## Na2Os2O9 (No. 148)
DFT (r2SCAN) results
M_tot: 0.00 μB per formula unit

## VMnAl2B2 (No. 38)
DFT (PBE) results
remark: another spin order may be lower
M_tot: 0.68 μB per formula unit

## VNi2Be (No. 123)
DFT (r2SCAN) results
M_tot: 0.00 μB per formula unit

## Sr2RuFeO6 (C2/m)
rev-vdW-DF2+U results
remark: other calculations of this phase find no net moment
M_tot: 4.68 μB per formula unit

## RhCo (No. 141)
r2SCAN+rVV10 results
remark: another spin order may be lower
M_tot: 2.98 μB per formula unit

## RhCo3 (P-6m2)
hybrid DFT (HSE06) results
M_tot: 6.33 μB per formula unit

## LiVO3 (No. 12)
r2SCAN+rVV10 results
M_tot: 0.00 μB per formula unit

## LuZn3 (No. 62)
DFT (r2SCAN) results
M_tot: 0.00 μB per formula unit